3C-SiC (space group F-43m), Cu substituting for Si, 1 in 27; r2SCAN (remark: doubtful); net spin magnetic moment per cell 0.185 μB; maximum local spin moment 0.038 μB
monoclinic Rb$_{3}$K$_{2}$NpS$_{6}$ (space group C2/m, No. 12); r2SCAN+rVV10; average QTAIM charge of Rb 0.81 e; average QTAIM charge of K 0.81 e; average QTAIM charge of Np 2.03 e; average QTAIM charge of S -1.01 e
monoclinic Zr$_{4}$N$_{5}$ (space group C2/m, No. 12), (31$\bar{2}$) surface, terminated by N over Zr$_{4}$N$_{3}$; r2SCAN; surface relaxation Δz of the outer N atoms (relative to the slab center, outward positive) 0.11 Å
Ca4Al6O13 (space group I-43m), Cl on O's site, site 2a at 0 0 0; r2SCAN with HSE06 band edges; (+/0) charge transition level above the VBM 5.22 eV; (+/0) charge transition level below the CBM 0.34 eV; (0/−) charge transition level above the VBM 5.30 eV; (0/−) charge transition level below the CBM 0.26 eV
Cs3Tl(SO4)2 (space group Pmn21); r2SCAN (remark: without LO-TO splitting); ω$_{max}$(Γ) 1149 cm^-1
hexagonal LaAgO$_{2}$ (space group P6$_{3}$/mmc, No. 194), (10$\bar{1}$1) surface, terminated by a half layer of La over O, from the bulk band edges; HSE06; surface electron affinity 0.4 eV
kesterite-type Ag2ZnGeS4; r2SCAN; volumetric mass density 4.66 g/cm³; ΔE vs. competing phases -19 meV per atom; crystal binding energy relative to isolated atoms 3.33 eV per atom; vs experimental value: Ag2ZnGeS4 (tetragonal): density = 4.6799 g/cm³ (calculated from X-ray cell)
rhombohedral Sr$_{2}$Hf$_{7}$O$_{16}$ (space group R$\bar{3}$, No. 148), calculated at 600 K; r2SCAN; a-axis lattice thermal conductivity 3.0 W/(m K); b-axis lattice thermal conductivity 3.0 W/(m K); κ$_{lat}$ (c axis) 3.5 W/(m K)
In0.5625Ga0.4375As0.1875Sb0.8125/InAs0.5625Sb0.4375 on In0.375Ga0.625Sb(001); HSE06+SOC (remark: a layer has next to no gap); conduction band discontinuity ΔE$_{c}$ (positive if higher in InAs$_{0.5625}$Sb$_{0.4375}$) -0.303 eV; valence band discontinuity ΔE$_{v}$ (positive if higher in In$_{0.5625}$Ga$_{0.4375}$As$_{0.1875}$Sb$_{0.8125}$) 0.174 eV; calculated E$_{g}$(In$_{0.5625}$Ga$_{0.4375}$As$_{0.1875}$Sb$_{0.8125}$) 0.157 eV; calculated E$_{g}$(InAs$_{0.5625}$Sb$_{0.4375}$) 0.029 eV
monoclinic SbAs$_{2}$P (space group Pm, No. 6); r2SCAN+rVV10; Sb 5s PDOS at E$_{F}$ (states/eV/Sb atom) 0.016; Sb 5p PDOS at E$_{F}$ (states/eV/Sb atom) 0.050; As 4s PDOS at E$_{F}$ (states/eV/As atom) 0.015; As 4p PDOS at E$_{F}$ (states/eV/As atom) 0.091; P 3p PDOS at E$_{F}$ (states/eV/P atom) 0.079
h-BN (space group P6$_{3}$/mmc, No. 194); r2SCAN+rVV10; formation energy per atom -1.4 eV per atom; vs experimental value: formation enthalpy = -254.4 kJ/mol (hexagonal, 298 K)
tetragonal La$_{2}$Ni$_{3}$MnGe$_{4}$ (space group P$\bar{4}$m2, No. 115), Al substituting for Ge (site 1 of 3), 1 out of 16; PBEsol+DMFT; maximum PM-phase persistent d-shell moment 3.236 μB; max. instantaneous d moment 3.463 μB